Computed values

Sn4Mg (P21/c) by r2SCAN => field gradient Vzz (Mg) 2.14 ×10²¹ V/m², field gradient's asymmetry (Mg) 0.42, quadrupole coupling size (Mg) 10.3 MHz, highest NQR line (Mg) 2.99 MHz
ZnBaGeSe4(010) slab (Ama2), Se-terminated, with GeSe2 (out of ZnGeSe2), Zn (out of ZnGeSe2), Se and 2 Ba beneath by r2SCAN+rVV10 => surface energy 0.6 J/m²
C4H4N8O2 (P21/c) by r2SCAN+rVV10 => mean Bader basin volume (C) 6.1 Å³, mean Bader basin volume (H) 3.8 Å³, mean Bader basin volume (O) 17.7 Å³, mean Bader basin volume (N) 12.0 Å³
MoTe2 (P63/mmc) by derived from AMSET without the carriers' screening of phonons (r2SCAN's bands fitted to HSE06's, with spin-orbit coupling), and from the phonons' Boltzmann equation (r2SCAN+rVV10) => peak figure of merit with holes at 600 K for the lattice scaled from 300 K 0.58
Li8SbS6 (R-3) by r2SCAN shifted to the HSE06 gap => refractive index at long wavelengths 2.57, electronic permittivity 6.59, refractive index at 589 nm 2.54, birefringence at long wavelengths 0.081, birefringence at 589 nm 0.082, onset of direct absorption at 1 per μm 0.72 eV
Sn3Pt12Hf (P4/mmm) by r2SCAN => mean Bader basin volume (Hf) 11.2 Å³, mean Bader basin volume (Pt) 17.3 Å³, mean Bader basin volume (Sn) 13.7 Å³
InIrRhZr (I-4m2) by r2SCAN => unscreened plasma energy of free electrons 4.79 eV, least unscreened plasma energy over polarisations 1.79 eV, lowest plasmon 13.62 eV, sunlight absorbed by an opaque piece 44 %, daylight through a 10 nm film 20 %, width of hyperbolic range 0.95 eV
Sc2CoPdGa4 (Amm2) by r2SCAN => shear modulus 51.4 GPa, Young's modulus 134 GPa, Poisson ratio 0.30, density 6.88 g/cm³, hydrostatic bulk modulus 113 GPa, universal anisotropy index 1.2
TiN/CdS (10-10) interface by r2SCAN with HSE06 band edges (remark: this method failed a lab check: a barrier's change between two contacts on one III–V crystal; this method failed a lab check: a barrier's change between two nitrides or other such compounds on Si or Ge) => electron barrier 0.0691 eV, hole barrier 2.09 eV
Y3Mg3Rh2Ir (P-62m) by r2SCAN => bulk modulus 90 GPa
Er3Si5/3C-SiC (001) interface by r2SCAN with HSE06 band edges (remark: this method failed its lab check; 4f levels left out) => electron barrier 0.09 eV, hole barrier 2.13 eV
AlGeTe3 (P-31m) by r2SCAN, of the electrons alone, at long wavelengths => birefringence 0.984, refractive index 3.238